First-principles data

AuPbO2 (space group P6_3/mmc, #194) | SevenNet-0 (machine-learned potential) | unit cell volume (8 atoms): 152.1 Å³
Pt2CoNiGe2 (space group P-4m2) | MACE-MPA-0 (machine-learned potential) | cell volume V: 83.48 Å³ | number of atoms in the cell: 6 | volume per atom: 13.91 Å³
Cs2AgAuTe2 (space group P-6m2, #187) | r2SCAN | unit-cell volume: 223.9 Å³ | number of formula units Z: 1
Sr2Rh3Zn (space group R-3m, #166) | r2SCAN | unit cell volume (hexagonal axes, Z = 3): 343.3 Å³ | volume per atom: 19.07 Å³
Cs2O8IBr (space group I-4m2, #119) | LDA | unit cell volume: 440.1 Å³ | number of atoms in the cell: 24
AgMg3Pd(PO4)3 (space group Imma, #74) | r2SCAN+rVV10 | unit cell volume (Z = 4): 881.6 Å³ | volume per atom: 11.02 Å³
SrCaS2 (space group R-3m, #166) | HSE06 | cell volume (hexagonal axes): 303.1 Å³ | number of atoms in the cell: 12 | volume per atom: 25.26 Å³
CuAu-ordered InGaSb2 (space group P-4m2, #115) | PBE | cell volume V: 132.8 Å³ | number of formula units Z: 1
Ni6BBi2 (space group Fm-3m, #225) | PBEsol | unit-cell volume: 460.8 Å³ | number of atoms in the cell: 36
Mo3CrN4 (space group P-3m1, #164) | PBEsol | unit-cell volume (8 atoms): 74.60 Å³ | volume per atom: 9.326 Å³
La2Zr2O5Te2 (space group I4/mmm, #139) | MACE-MPA-0+D3(BJ) (machine-learned potential) (remark: doubtful: it relaxed to a cell whose proportions differ from the given one's by over 8%) | conventional cell volume: 445.5 Å³ | number of atoms in the cell: 22
La3Mg7Rh4 (space group C2/m, #12) | r2SCAN | cell volume V: 607.3 Å³ | number of formula units Z: 2
NiAuZn (space group Cm) | r2SCAN | unit-cell volume (Z = 4): 164.9 Å³
HfZrMoZn (space group P4mm, #99) | SCAN | volume of the conventional unit cell (Z = 1): 72.59 Å³
InSb2S (space group P-1, #2) | PBEsol | unit-cell volume: 216.5 Å³ | number of formula units Z: 2
Y3Sn7 (space group Cmmm, #65) | PET-OMAD-S (machine-learned potential) | unit cell volume: 501.8 Å³ | number of atoms in the cell: 20